DFT (r2SCAN) run on monoclinic Sr2Cu2HfSe5 [C2/m] finished: density-of-states mass of conduction electrons = 0.65 m_e, conduction-band effective DOS at 300 K = 1.3e+19 per cm³, energy separation to the next conduction band = 1.35 eV, effective mass of a hole (m*_h) = 0.70 m_e, hole DOS effective mass = 0.81 m_e, N_V (300 K) = 1.8e+19 per cm³
r2SCAN+U and HSE06 run on orthorhombic GdMnGe2O7 [Cmme] finished: highest LO frequency of the IR-active modes = 862 cm^-1
PBEsol+SOC run on KLiMnCl6 [P312] finished: highest spin moment of any atom = 2.853 μ_B, max. abs. orbital moment on a single atom = 0.000 μ_B
DFT (PBEsol) run on orthorhombic Sc3O4 [Cmcm] finished: volume per atom = 11 A^3/atom
DFT (r2SCAN) run on orthorhombic Hf3BOTe [Pmma] finished: volume per atom = 16 A^3/atom
r2SCAN+SOC run on tetragonal Pd3AgCu2 [P4/mmm] finished: volume per atom = 14 A^3/atom
hybrid DFT (HSE06) run on tetragonal Ti2Ir2Sn [P4/mbm] finished: D(E) averaged from about 0.4 eV below to about 0.4 eV above E_F = 0.237 states/eV per atom
DFT (r2SCAN) run on tetragonal Ba3ZrHf2O9 [P4/mmm], pressurized to 3 GPa finished: effective mass of electrons = 0.53 m_e
hybrid DFT (HSE06) run on β-Ga2O3 [C2/m], Fe on Ga's site next to interstitial H (remark: shallow levels aren't counted) finished: highest stable charge state q_max = 2 e, most negative stable charge state = 0 e
hybrid DFT (HSE06) run on monoclinic Li3Rh2PuS6 [C2/m] finished: computed E_gap = 1.7 eV
r2SCAN+rVV10 run on bulk Janus 2H-MoSeS finished: elastic constant C11 = 208 GPa, elastic constant C12 = 52.6 GPa, elastic constant C13 = 11.2 GPa, elastic constant C33 = 50.4 GPa, elastic constant C44 = 15.9 GPa
DFT (PBEsol) run on rhombohedral Sc2Ni2BiSb [R3m], Ni_Sc^{×} (10-fold site), 24-atom supercell, elemental reference states finished: defect formation enthalpy ΔH_f = 3.6 eV
DFT (r2SCAN) run on monoclinic ordered PtIn0.5Ga0.5 [P21/m] finished: ρλ along the worst axis = 21.7 ×10⁻¹⁶ Ω m²
DFT (r2SCAN) run on orthorhombic Fe5B2 [Cmmm] finished: root mean square displacement (RMSD) of Fe along the crystallographic a axis at 298 K = 0.059 Å, rms displacement of Fe along the b axis at 298 K = 0.057 Å, rms vibrational amplitude of iron in the c direction at 298 K = 0.058 Å, root mean square displacement (RMSD) of B along the crystallographic a axis at 298 K = 0.059 Å, rms displacement of B along the b axis at 298 K = 0.067 Å, rms vibrational amplitude of boron in the c direction at 298 K = 0.066 Å
HSE06 + SOC run on MgIn2Te2Se2 [C2], holes finished: thermoelectric power (TEP) at 900 K with doping of 1e+18 per cubic centimetre = 660 μV K⁻¹, thermoelectric power (TEP) at 900 K with doping of 1e+19 per cubic centimetre = 464 μV K⁻¹, thermoelectric power (TEP) at 900 K with doping of 1e+20 per cubic centimetre = 277 μV K⁻¹, thermoelectric power (TEP) at 900 K with doping of 1e+21 per cubic centimetre = 122 μV K⁻¹
DFT (r2SCAN) run on trigonal PdRu2O6 [P321] finished: average Bader charge of Pd = 1.43 e, average Bader charge of Ru = 1.95 e, average Bader charge of O = -0.89 e